1. CHF2KO4S2 (P21/c): r2SCAN+rVV10 electron density of states mass 8.6 m_e, effective density of conduction states at 300 K 6.3e+20 per cm³, distance to the next conduction band 0.00 eV, hole mass 25 m_e, hole density of states mass 18 m_e, effective density of valence states at 300 K 1.9e+21 per cm³
2. Cs2RbCdH5 (I4/mcm): r²SCAN electron density of states mass 0.51 m_e, effective density of conduction states at 300 K 9.1e+18 per cm³, distance to the next conduction band 0.24 eV, hole mass 1.0 m_e, hole density of states mass 1.0 m_e, effective density of valence states at 300 K 2.6e+19 per cm³
3. AmBO3 (Pnma, #62): r²SCAN electron density of states mass 15 m_e, effective density of conduction states at 300 K 1.5e+21 per cm³, distance to the next conduction band of its spin 0.00 eV, hole density of states mass 40 m_e, effective density of valence states at 300 K 6.4e+21 per cm³, distance to the next valence band of its spin 0.00 eV
4. Cl6NdPr (P-6, #174): r2SCAN+rVV10 electron density of states mass 1.2 m_e, effective density of conduction states at 300 K 3.2e+19 per cm³, distance to the next conduction band 0.24 eV, hole mass 2.8 m_e, hole density of states mass 5.9 m_e, effective density of valence states at 300 K 3.6e+20 per cm³
5. B6CrH16 (P-1, #2): r2SCAN+rVV10 electron density of states mass 3.6 m_e, effective density of conduction states at 300 K 1.7e+20 per cm³, distance to the next conduction band of its spin 2.97 eV, distance to the conduction bottom of the other spin 0.42 eV, hole mass 11 m_e, hole density of states mass 7.7 m_e
6. C8H11N3O6S (P-1): r2SCAN+rVV10 electron density of states mass 6.2 m_e, effective density of conduction states at 300 K 3.8e+20 per cm³, distance to the next conduction band 0.25 eV, hole mass 32 m_e, hole density of states mass 15 m_e, effective density of valence states at 300 K 1.4e+21 per cm³
7. K3BS3 (P21/c): r2SCAN+rVV10 electron density of states mass 7.2 m_e, effective density of conduction states at 300 K 4.9e+20 per cm³, distance to the next conduction band 0.00 eV, hole mass 2.9 m_e, hole density of states mass 3.2 m_e, effective density of valence states at 300 K 1.5e+20 per cm³
8. AsCaO5Pd (P-1, #2): r²SCAN electron density of states mass 2.6 m_e, effective density of conduction states at 300 K 1e+20 per cm³, distance to the next conduction band of its spin 0.45 eV, hole mass 3.8 m_e, hole density of states mass 3.9 m_e, effective density of valence states at 300 K 1.9e+20 per cm³
9. MnTaWO6 (P42nm): r2SCAN+U electron density of states mass 5.7 m_e, effective density of conduction states at 300 K 3.4e+20 per cm³, distance to the next conduction band of its spin 0.00 eV, hole mass 2.4 m_e, hole density of states mass 6.8 m_e, effective density of valence states at 300 K 4.5e+20 per cm³
10. WMoSe3S (P-6m2): r2SCAN+rVV10 electron density of states mass 0.95 m_e, effective density of conduction states at 300 K 2.3e+19 per cm³, distance to the next conduction band 0.60 eV, hole mass 0.92 m_e, hole density of states mass 0.87 m_e, effective density of valence states at 300 K 2e+19 per cm³
11. Ba2S4Si (P21/m, #11): r2SCAN+rVV10 electron density of states mass 1.5 m_e, effective density of conduction states at 300 K 4.8e+19 per cm³, distance to the next conduction band 0.11 eV, hole mass 0.92 m_e, hole density of states mass 3.0 m_e, effective density of valence states at 300 K 1.3e+20 per cm³
12. Mg6O8Pb (Fm-3m, #225): r²SCAN electron density of states mass 0.38 m_e, effective density of conduction states at 300 K 5.8e+18 per cm³, distance to the next conduction band 3.33 eV, hole mass 2.1 m_e, hole density of states mass 11 m_e, effective density of valence states at 300 K 8.8e+20 per cm³
13. BaCl6LiV (P312, #149): r2SCAN+U+rVV10 electron density of states mass 3.6 m_e, effective density of conduction states at 300 K 1.7e+20 per cm³, distance to the next conduction band of its spin 1.49 eV, distance to the conduction bottom of the other spin 1.22 eV, hole mass 4.9 m_e, hole density of states mass 4.7 m_e
14. AgS5Se (P-1, #2): r2SCAN+rVV10 electron density of states mass 3.0 m_e, effective density of conduction states at 300 K 1.3e+20 per cm³, distance to the next conduction band 1.42 eV, hole mass 1.3 m_e, hole density of states mass 3.1 m_e, effective density of valence states at 300 K 1.4e+20 per cm³
15. Cu3FK2O12P3Zn (P21/m, #11): r²SCAN electron density of states mass 18 m_e, effective density of conduction states at 300 K 1.9e+21 per cm³, distance to the next conduction band of its spin 0.02 eV, hole mass 10 m_e, hole density of states mass 9.7 m_e, effective density of valence states at 300 K 7.5e+20 per cm³
16. AlP2RbSe7 (C2, #5): r2SCAN+rVV10 electron density of states mass 1.1 m_e, effective density of conduction states at 300 K 2.7e+19 per cm³, distance to the next conduction band 0.47 eV, hole mass 1.2 m_e, hole density of states mass 2.4 m_e, effective density of valence states at 300 K 9.4e+19 per cm³
17. K3Ca2PuO6 (C2/m): r²SCAN electron density of states mass 29 m_e, effective density of conduction states at 300 K 4e+21 per cm³, distance to the next conduction band of its spin 0.37 eV, hole mass 17 m_e, hole density of states mass 16 m_e, effective density of valence states at 300 K 1.6e+21 per cm³
18. Bi2OSF2 (Pmc21): r2SCAN+rVV10 electron density of states mass 1.9 m_e, effective density of conduction states at 300 K 6.6e+19 per cm³, distance to the next conduction band 0.00 eV, hole mass 1.6 m_e, hole density of states mass 2.8 m_e, effective density of valence states at 300 K 1.2e+20 per cm³
19. O2Rb2Zn (P21/c, #14): r²SCAN electron density of states mass 0.41 m_e, effective density of conduction states at 300 K 6.6e+18 per cm³, distance to the next conduction band 0.83 eV, hole mass 18 m_e, hole density of states mass 11 m_e, effective density of valence states at 300 K 8.7e+20 per cm³
20. C3H10CdCl2O2S (Pna21): r2SCAN+rVV10 electron density of states mass 1.2 m_e, effective density of conduction states at 300 K 3.5e+19 per cm³, distance to the next conduction band 0.00 eV, hole mass 9.5 m_e, hole density of states mass 10 m_e, effective density of valence states at 300 K 7.9e+20 per cm³
21. CsRuP2O7 (C2): r²SCAN electron density of states mass 9.9 m_e, effective density of conduction states at 300 K 7.9e+20 per cm³, distance to the next conduction band of its spin 1.46 eV, distance to the conduction bottom of the other spin 1.03 eV, hole mass 9.6 m_e, hole density of states mass 6.1 m_e
22. LaO6PtSb (P312, #149): r²SCAN electron density of states mass 6.9 m_e, effective density of conduction states at 300 K 4.5e+20 per cm³, distance to the next conduction band 0.21 eV, hole mass 3.4 m_e, hole density of states mass 9.5 m_e, effective density of valence states at 300 K 7.3e+20 per cm³
23. Nd2O6Te (P212121, #19): r²SCAN electron density of states mass 0.60 m_e, effective density of conduction states at 300 K 1.2e+19 per cm³, distance to the next conduction band 0.42 eV, hole mass 14 m_e, hole density of states mass 16 m_e, effective density of valence states at 300 K 1.6e+21 per cm³
24. Cs2KPaSe4 (P2/m): r2SCAN+rVV10 electron density of states mass 13 m_e, effective density of conduction states at 300 K 1.2e+21 per cm³, distance to the next conduction band 0.00 eV, hole mass 1.2 m_e, hole density of states mass 1.2 m_e, effective density of valence states at 300 K 3.4e+19 per cm³